Simulation summary

Pd<sub>3</sub>S(110) (Cmcm) deposited on CuNbO<sub>3</sub>(110) (C2/m) by r2SCAN+rVV10 with HSE06 band edges (remark: this method failed a lab check: a barrier's change between two metals on one substrate) => electron barrier 0.90 eV, hole barrier 1.34 eV
BaBS<sub>3</sub> [No. 1] by DFT (r2SCAN) (remark: signs depend on the cell's orientation) => second-harmonic coefficient (d14) -2.05 pm/V, second-harmonic coefficient (d13) -1.54 pm/V, second-harmonic coefficient (d11) -0.92 pm/V, second-harmonic coefficient (d33) 0.84 pm/V
LaFeAl<sub>4</sub> [No. 11] by DFT (r2SCAN) => volume 18.8 Å³ per atom
MgZr<sub>2</sub>Rh<sub>3</sub> [No. 65] by DFT (r2SCAN) (remark: metallic, and in good metals electrons carry most of the heat) => bulk over shear modulus 3.40, longitudinal sound speed 5.13 km/s, transverse sound speed 2.36 km/s, mean sound speed 2.66 km/s, Debye temperature 309 K, minimum lattice thermal conductivity 0.84 W/(m K)
Mn [No. 229] by r2SCAN+SOC => magnetic anisotropy constant 0.0050 MJ/m³, magnetic anisotropy energy 0.0005 meV per magnetic atom
Ti<sub>2</sub>GeSiO<sub>8</sub> [No. 82] by DFT (r2SCAN) => formation energy -2.77 eV per atom
Li<sub>2</sub>CdSiO<sub>4</sub> [No. 31], holes by r2SCAN+SOC => Seebeck coefficient at 900 K (doping 1e+18 per cm³) 848 μV/K, Seebeck coefficient at 900 K (doping 1e+19 per cm³) 650 μV/K, Seebeck coefficient at 900 K (doping 1e+20 per cm³) 452 μV/K, Seebeck coefficient at 900 K (doping 1e+21 per cm³) 254 μV/K
NiBi<sub>3</sub> [No. 11] by r2SCAN+rVV10 => permittivity at 633 nm (ε1) -5.8, permittivity at 633 nm (ε2) 24